Calculated properties

Compound & Space group & System & observed & Theory & Remark & Result \\
\hline
orthorhombic CrOCl (chromium(III) oxychloride) & #59 & - & band gap 2.8 eV & LAK & - & calculated bandgap 1.9 eV \\
ScCu2InO4 & C2/m & Ti substituting for Sc, 1 in 4 & - & DFT-HSE06 & doubtful & calculated widest gap in the density of states around E$_{F}$ 1.511 eV \\
tetragonal LaOBr(001) on an orthorhombic Sr$_{3}$Sn$_{2}$O$_{7}$(100) substrate & - & - & - & r2SCAN+rVV10 with HSE06 band edges & - & valence band offset (LaOBr relative to Sr$_{3}$Sn$_{2}$O$_{7}$) -2.11 eV; conduction band offset (LaOBr relative to Sr$_{3}$Sn$_{2}$O$_{7}$) -1.22 eV \\
trigonal Zn$_{2}$Au$_{2}$ZrSc & #164 & - & - & DFT-r2SCAN & - & Sc-site V$_{zz}$ -2.08 ×10²¹ V/m²; Sc-site field-gradient asymmetry parameter 0.00; Sc NQCC (absolute value) 11.1 MHz; Sc NQR frequency ν$_{NQR}$ (highest line) 2.38 MHz; Zr-site V$_{zz}$ -1.68 ×10²¹ V/m²; Zr-site field-gradient asymmetry parameter 0.00 \\
monoclinic CePbLi$_{2}$Se$_{4}$ & #10 & - & - & DFT-r2SCAN & - & hole effective mass at 18 degrees from the direction perpendicular to the ab plane 0.49 mₑ; effective hole mass parallel to b 0.87 mₑ; effective mass of holes at 18° to the a-axis 4.4 mₑ \\
triclinic C$_{13}$H$_{8}$BrNO$_{3}$S & #2 & - & - & r2SCAN+rVV10 & - & occupation n_2p per N atom 1.9; occupied N 2p band center relative to the valence band maximum -8.00 eV; occupation n_3p per S atom 3.7; occupied S 3p band center relative to the valence band maximum -3.22 eV; occupation n_4p per Br atom 4.9; occupied Br 4p band center relative to the valence band maximum -2.34 eV \\
trigonal Fe$_{4}$MoTa & #164 & - & - & DFT-PBEsol & doubtful & formation energy from the elements -0.2 eV/atom \\
amorphous Si–Sc–O–N (27.8 at.% Si, 7.8 at.% Sc, 58.6 at.% O and 5.8 at.% N) & - & - & - & a learned potential & - & ρ$_{mass}$ 2.572 g cm⁻³; total atom concentration 72.031 atoms/nm³; mean coordination of the cations 4.302 \\
tetragonal Pt$_{2}$LaAs$_{2}$ & #129 & - & - & DFT-r2SCAN & - & ρλ figure of merit along the worst transport axis 55.9 ×10⁻¹⁶ Ω m² \\
tetragonal Al$_{3}$ZnLi$_{4}$ & #115 & - & - & DFT-r2SCAN & - & ω$_{p}$ 5.48 eV; root mean square (RMS) electron velocity on the Fermi surface 10.1 ×10⁵ m/s; λ × ρ$_{0}$ 17.4 ×10⁻¹⁶ Ω m²; min. plasma freq. 5.30 eV; plasma frequency along the direction where it is highest 5.56 eV; product of bulk resistivity and mean free path (ρ$_{0λ}$) along the optimal axis 16.6 ×10⁻¹⁶ Ω m² \\
orthorhombic YCN$_{2}$F & #63 & - & - & DFT-r2SCAN & - & electron DOS effective mass 0.61 mₑ; effective density of states at the conduction band edge at 300 K 1.2e+19 cm^-3; splitting between the lowest and second-lowest conduction bands 1.00 eV; hole effective mass 0.95 mₑ; hole DOS mass m$_{dh}$ 1.2 mₑ; valence band effective density of states N$_{v}$ at 300 K 3.2e+19 cm^-3 \\
tetragonal Ni$_{4}$Ca$_{2}$Ge$_{3}$P & #115 & - & - & DFT-r2SCAN & - & occupation n_3p per P atom 3.9; DOS-weighted average of E − E$_{F}$ over occupied P 3p states -4.34 eV \\